Calculated properties

## BeCu2GeS4 (space group I-4)
LDA results
volume of the unit cell: 262.3 Å³
number of atoms in the cell: 16
volume per atom: 16.39 Å³

## ZrSi3C2Ge2 (space group Pm)
r²SCAN results
volume of the unit cell: 131.2 Å³
number of formula units Z: 1